At the vdW-DF2 level, BaSrTiRuO6 (space group P4mm) (-0.75% biaxial strain in the (110) plane) (remark: doubtful) shows a spin polarization around the Fermi energy of 10.14 % and a maximum site-projected spin moment of 0.258 Bohr magnetons.
According to PBEsol, Ba₂LaIrO₆ (space group R-3) (using the Ba₂LaTaO₆ cell parameters) (remark: doubtful) has a spin polarization around the Fermi energy of -79.10 % and a maximum site-projected spin moment of 1.128 Bohr magnetons.
According to PBE, L11 NiCu (11-20) (3.8 Å thin film) has a spin polarization around the Fermi energy of -63.53 % and a maximum site-projected spin moment of 0.659 Bohr magnetons.
At the PBE level, TiGa₂ (space group P6/mmm) (remark: doubtful) shows a spin polarization around the Fermi energy of 30.16 %.
At the PBEsol level, Ba₂NiMoSe₆ (space group Fm-3m) (external pressure of 3 GPa) (remark: doubtful) shows a spin polarization around the Fermi energy of 18.02 % and a maximum site-projected spin moment of 0.767 Bohr magnetons.